Computed values

formula; space group; system; functional; result
HfPtS4 (hafnium platinum sulfide); P1; under an applied pressure of 6 GPa; r²SCAN0; theoretical direct gap Eg,dir 2.035 eV
stannite Cu2CdSiTe4; I-42m; -; HSE06; "theoretical direct gap Eg,dir 1.313 eV; harmonic average of the effective mass of holes over crystal directions 0.226 m₀"
C2F4; P21/c; under an applied pressure of 1 GPa; HSE06+D3; theoretical direct gap Eg,dir 6.638 eV
Li4Sr4As3P; Pm; under an applied pressure of 2 GPa; r2SCAN; theoretical direct gap Eg,dir 1.431 eV
AgYIn2I6 (silver yttrium indium iodide); R3; in the KYIn2I6 lattice; PBEsol; theoretical direct gap Eg,dir 2.370 eV
Ag2SrGeCl6; R3; -; HSE06; theoretical direct gap Eg,dir 4.476 eV
Mg2CdHgTe4 (magnesium cadmium mercury telluride); P3m1; +2% biaxial strain in (0001), no Poisson relaxation; r2SCAN; theoretical direct gap Eg,dir 0.841 eV
CsRbCd2P2 (cesium rubidium cadmium phosphide); P-3m1; -; HSE06; theoretical direct gap Eg,dir 0.871 eV